orthorhombic antimony selenoiodide (Pnma, #62); PBE+D3(BJ); volume of the unit cell: 368.4 Å³; number of formula units Z: 4
triclinic Cs₃PbLa₄Ta₅O₂₁ (P1, #1); DFT (r2SCAN); volume of the unit cell (34 atoms): 614.7 Å³